Simulation summary

| compound | symmetry | method | bulk modulus [GPa] |
|---|---|---|---|
| YRuPO | P4/nmm, No. 129 | r2SCAN | 124 |
| Zn3TeSe2 | Cc | r2SCAN+rVV10 | 62 |
| DyAgTe2 | P-421m, No. 113 | r2SCAN+rVV10 | 48 |
| Ti4Ni | I4/m, No. 87 | EAM (force field) | 113 |
| HfZr3Ti | Cmcm | r2SCAN | 101 |
| MoRh4 | I4/mmm, No. 139 | PET-MAD-S 1.6 (machine-learned potential) | 234 |
| Ir3Zn5 | Cmmm, No. 65 | r2SCAN | 194 |
| TiSe (titanium monoselenide) | P-6m2, No. 187 | r2SCAN | 123 |
| Y2Cu3 | Cmcm, No. 63 | r2SCAN | 77 |
| Y2TiIr4Si3 | P-4m2, No. 115 | r2SCAN | 186 |
| NaVO2 | C2/m | r2SCAN+U | 127 |
| LaCoSi | P21/c, No. 14 | r2SCAN | 76 |